First-principles data

With r²SCAN, we obtain for Ba3Fe2SnO9 (barium iron tin oxide) [P-3m1, trigonal] a cell volume (Z = 1) of 192.8 Å³ and a volume per atom of 12.85 Å³.
With r²SCAN, we obtain for BeZnGe2As4 [I-4, tetragonal] a unit cell volume of 338.0 Å³ and a number of formula units Z of 2.